Calculated properties

At the rVV10 level, ScSbS2F2 (Pmn2_1) shows a lowest zone-centre optic mode frequency (negative when imaginary) of 36.31 cm⁻¹.